Within r²SCAN+SOC, mobile electrons in HfSnS3 in Pnma, #62 is found to have a Seebeck coefficient (1e+18 cm⁻³ doping, 900 K) of -682 uV/K, a Seebeck coefficient (1e+19 cm⁻³ doping, 900 K) of -490 uV/K, a Seebeck coefficient (1e+20 cm⁻³ doping, 900 K) of -292 uV/K and a Seebeck coefficient (1e+21 cm⁻³ doping, 900 K) of -105 uV/K. Within HSE06+SOC, mobile electrons in RuMo2Se4 in P-1, #2 is found to have a Seebeck coefficient (1e+18 cm⁻³ doping, 900 K) of -308 uV/K, a Seebeck coefficient (1e+19 cm⁻³ doping, 900 K) of -472 uV/K, a Seebeck coefficient (1e+20 cm⁻³ doping, 900 K) of -287 uV/K and a Seebeck coefficient (1e+21 cm⁻³ doping, 900 K) of -115 uV/K. Within r²SCAN+SOC, holes in the valence band of HgVO3 in P-1, #2 is found to have a Seebeck coefficient (1e+18 cm⁻³ doping, 900 K) of 708 uV/K, a Seebeck coefficient (1e+19 cm⁻³ doping, 900 K) of 509 uV/K, a Seebeck coefficient (1e+20 cm⁻³ doping, 900 K) of 312 uV/K and a Seebeck coefficient (1e+21 cm⁻³ doping, 900 K) of 127 uV/K. Holes in BaLa2Ti3O10 in Cmcm was studied in HSE06+SOC, where its Seebeck coefficient (1e+18 cm⁻³ doping, 900 K) equals 827 uV/K, its Seebeck coefficient (1e+19 cm⁻³ doping, 900 K) equals 629 uV/K, its Seebeck coefficient (1e+20 cm⁻³ doping, 900 K) equals 431 uV/K and its Seebeck coefficient (1e+21 cm⁻³ doping, 900 K) equals 236 uV/K. Mobile electrons in Mg3Ta6O11 in P-3m1, #164 was studied in r²SCAN+SOC (remark: The undoped crystal's own electrons and holes change the coefficient by 10 μV/K or more up to 10¹⁹ per cm³ at 600 K and up to 10²⁰ at 900 K, and the second set's often at heavier doping and lower temperature too. Those values hang on the gap, and on giving electrons and holes the same relaxation time. r2SCAN usually makes a gap too narrow. HSE06 gives these bands a gap of 1.17 eV), where its Seebeck coefficient (1e+18 cm⁻³ doping, 900 K) equals -89 uV/K, its Seebeck coefficient (1e+19 cm⁻³ doping, 900 K) equals -165 uV/K, its Seebeck coefficient (1e+20 cm⁻³ doping, 900 K) equals -316 uV/K and its Seebeck coefficient (1e+21 cm⁻³ doping, 900 K) equals -146 uV/K. Within r²SCAN+SOC, electrons in CaSiTeO6 in P312 is found to have a Seebeck coefficient (1e+18 cm⁻³ doping, 900 K) of -572 uV/K, a Seebeck coefficient (1e+19 cm⁻³ doping, 900 K) of -375 uV/K, a Seebeck coefficient (1e+20 cm⁻³ doping, 900 K) of -189 uV/K and a Seebeck coefficient (1e+21 cm⁻³ doping, 900 K) of -59 uV/K. Holes in the valence band of LaY3(BO3)4 in R32, #155 was studied in HSE06+SOC, where its Seebeck coefficient (1e+18 cm⁻³ doping, 900 K) equals 769 uV/K, its Seebeck coefficient (1e+19 cm⁻³ doping, 900 K) equals 571 uV/K, its Seebeck coefficient (1e+20 cm⁻³ doping, 900 K) equals 375 uV/K and its Seebeck coefficient (1e+21 cm⁻³ doping, 900 K) equals 194 uV/K. Within r²SCAN+SOC, mobile electrons in Bi2Cu2O2TeSe in P4mm, #99 (remark: The undoped crystal's own electrons and holes change the coefficient by 10 μV/K or more up to 10¹⁹ per cm³ at 300 K, up to 10²⁰ at 600 K and up to 10²⁰ at 900 K, and the second set's often at heavier doping and lower temperature too. Those values, of which some even have their sign reversed, hang on the gap, and on giving electrons and holes the same relaxation time. r2SCAN can close a real gap. HSE06 gives these bands a gap of 0.24 eV) is found to have a Seebeck coefficient (1e+18 cm⁻³ doping, 900 K) of -16 uV/K, a Seebeck coefficient (1e+19 cm⁻³ doping, 900 K) of -21 uV/K, a Seebeck coefficient (1e+20 cm⁻³ doping, 900 K) of -65 uV/K and a Seebeck coefficient (1e+21 cm⁻³ doping, 900 K) of -99 uV/K. Mobile electrons in calcium hexafluorosilicate in Fm-3m, #225 was studied in HSE06+SOC, where its Seebeck coefficient (1e+18 cm⁻³ doping, 900 K) equals -576 uV/K, its Seebeck coefficient (1e+19 cm⁻³ doping, 900 K) equals -379 uV/K and its Seebeck coefficient (1e+20 cm⁻³ doping, 900 K) equals -190 uV/K. Within HSE06+SOC, holes in MgHg3Te4 in P-43m is found to have a Seebeck coefficient (1e+18 cm⁻³ doping, 900 K) of -14 uV/K, a Seebeck coefficient (1e+19 cm⁻³ doping, 900 K) of 384 uV/K, a Seebeck coefficient (1e+20 cm⁻³ doping, 900 K) of 222 uV/K and a Seebeck coefficient (1e+21 cm⁻³ doping, 900 K) of 87 uV/K. Within r²SCAN+SOC, mobile electrons in AgCd2GaO4 in I-42m, #121 (remark: The undoped crystal's own electrons and holes change the coefficient by 10 μV/K or more up to 10¹⁹ per cm³ at 300 K, up to 10¹⁹ at 600 K and up to 10²⁰ at 900 K, and the second set's often at heavier doping and lower temperature too. Those values hang on the overlap, and on giving electrons and holes the same relaxation time. r2SCAN can close a real gap. HSE06 gives these bands a gap of 1.07 eV) is found to have a Seebeck coefficient (1e+18 cm⁻³ doping, 900 K) of -66 uV/K, a Seebeck coefficient (1e+19 cm⁻³ doping, 900 K) of -67 uV/K and a Seebeck coefficient (1e+20 cm⁻³ doping, 900 K) of -72 uV/K. Holes in the valence band of Ca2Pt3O8 in R-3m, #166 was studied in HSE06+SOC, where its Seebeck coefficient (1e+18 cm⁻³ doping, 900 K) equals 773 uV/K, its Seebeck coefficient (1e+19 cm⁻³ doping, 900 K) equals 574 uV/K, its Seebeck coefficient (1e+20 cm⁻³ doping, 900 K) equals 376 uV/K and its Seebeck coefficient (1e+21 cm⁻³ doping, 900 K) equals 181 uV/K. Mobile electrons in CaIn2P2 in R-3m, #166 was studied in r²SCAN+SOC (remark: The undoped crystal's own electrons and holes change the coefficient by 10 μV/K or more up to 10¹⁸ per cm³ at 900 K, and the second set's often at heavier doping and lower temperature too. Those values hang on the gap, and on giving electrons and holes the same relaxation time. r2SCAN usually makes a gap too narrow. HSE06 gives these bands a gap of 1.12 eV), where its Seebeck coefficient (1e+18 cm⁻³ doping, 900 K) equals -519 uV/K, its Seebeck coefficient (1e+19 cm⁻³ doping, 900 K) equals -436 uV/K, its Seebeck coefficient (1e+20 cm⁻³ doping, 900 K) equals -257 uV/K and its Seebeck coefficient (1e+21 cm⁻³ doping, 900 K) equals -126 uV/K. Within HSE06, holes in PrPdP in P63/mmc is found to have a Seebeck coefficient (1e+18 cm⁻³ doping, 900 K) of -19 uV/K, a Seebeck coefficient (1e+19 cm⁻³ doping, 900 K) of -19 uV/K, a Seebeck coefficient (1e+20 cm⁻³ doping, 900 K) of -18 uV/K and a Seebeck coefficient (1e+21 cm⁻³ doping, 900 K) of -3 uV/K. Within r²SCAN+SOC, mobile electrons in BaCa2MgSi2O8 in P-3, #147 is found to have a Seebeck coefficient (1e+18 cm⁻³ doping, 900 K) of -530 uV/K, a Seebeck coefficient (1e+19 cm⁻³ doping, 900 K) of -333 uV/K, a Seebeck coefficient (1e+20 cm⁻³ doping, 900 K) of -154 uV/K and a Seebeck coefficient (1e+21 cm⁻³ doping, 900 K) of -101 uV/K. Within HSE06+SOC, holes in CdSnF6 in R-3 is found to have a Seebeck coefficient (1e+18 cm⁻³ doping, 900 K) of 867 uV/K, a Seebeck coefficient (1e+19 cm⁻³ doping, 900 K) of 668 uV/K, a Seebeck coefficient (1e+20 cm⁻³ doping, 900 K) of 470 uV/K and a Seebeck coefficient (1e+21 cm⁻³ doping, 900 K) of 271 uV/K. Within HSE06+SOC, mobile electrons in elpasolite CLYC in Fm-3m, #225 is found to have a Seebeck coefficient (1e+18 cm⁻³ doping, 900 K) of -788 uV/K, a Seebeck coefficient (1e+19 cm⁻³ doping, 900 K) of -589 uV/K, a Seebeck coefficient (1e+20 cm⁻³ doping, 900 K) of -392 uV/K and a Seebeck coefficient (1e+21 cm⁻³ doping, 900 K) of -200 uV/K. Mobile electrons in OsSbTe in P21/c, #14 was studied in r²SCAN+SOC (remark: The undoped crystal's own electrons and holes change the coefficient by 10 μV/K or more up to 10¹⁹ per cm³ at 900 K, and the second set's often at heavier doping and lower temperature too. Those values hang on the gap, and on giving electrons and holes the same relaxation time. r2SCAN usually makes a gap too narrow. HSE06 gives these bands a gap of 1.34 eV), where its Seebeck coefficient (1e+18 cm⁻³ doping, 900 K) equals -172 uV/K, its Seebeck coefficient (1e+19 cm⁻³ doping, 900 K) equals -504 uV/K, its Seebeck coefficient (1e+20 cm⁻³ doping, 900 K) equals -340 uV/K and its Seebeck coefficient (1e+21 cm⁻³ doping, 900 K) equals -173 uV/K. Mobile electrons in ZrSnO4 in C2/c, #15 was studied in r²SCAN+SOC, where its Seebeck coefficient (1e+18 cm⁻³ doping, 900 K) equals -714 uV/K, its Seebeck coefficient (1e+19 cm⁻³ doping, 900 K) equals -516 uV/K, its Seebeck coefficient (1e+20 cm⁻³ doping, 900 K) equals -323 uV/K and its Seebeck coefficient (1e+21 cm⁻³ doping, 900 K) equals -151 uV/K. Holes in the valence band of calcium fluoride in Fm-3m, #225 was studied in r²SCAN+SOC, where its Seebeck coefficient (1e+18 cm⁻³ doping, 900 K) equals 920 uV/K, its Seebeck coefficient (1e+19 cm⁻³ doping, 900 K) equals 722 uV/K, its Seebeck coefficient (1e+20 cm⁻³ doping, 900 K) equals 524 uV/K and its Seebeck coefficient (1e+21 cm⁻³ doping, 900 K) equals 329 uV/K. Within HSE06+SOC, holes in the valence band of rhombohedral bismuth selenide is found to have a Seebeck coefficient (1e+20 cm⁻³ doping, 900 K) of 260 uV/K and a Seebeck coefficient (1e+21 cm⁻³ doping, 900 K) of 133 uV/K. Holes in the valence band of MgCu4Sn in F-43m, #216 was studied in HSE06+SOC, where its Seebeck coefficient (1e+18 cm⁻³ doping, 900 K) equals 17 uV/K, its Seebeck coefficient (1e+19 cm⁻³ doping, 900 K) equals 17 uV/K, its Seebeck coefficient (1e+20 cm⁻³ doping, 900 K) equals 18 uV/K and its Seebeck coefficient (1e+21 cm⁻³ doping, 900 K) equals 22 uV/K. Within r²SCAN+SOC, holes in the valence band of AgMg2GaTe4 in I-42m, #121 is found to have a Seebeck coefficient (1e+18 cm⁻³ doping, 900 K) of 669 uV/K, a Seebeck coefficient (1e+19 cm⁻³ doping, 900 K) of 471 uV/K, a Seebeck coefficient (1e+20 cm⁻³ doping, 900 K) of 279 uV/K and a Seebeck coefficient (1e+21 cm⁻³ doping, 900 K) of 112 uV/K. Within r²SCAN+SOC, mobile electrons in BaHfOS2 in P4/mmm, #123 is found to have a Seebeck coefficient (1e+18 cm⁻³ doping, 900 K) of -543 uV/K, a Seebeck coefficient (1e+19 cm⁻³ doping, 900 K) of -346 uV/K and a Seebeck coefficient (1e+20 cm⁻³ doping, 900 K) of -166 uV/K.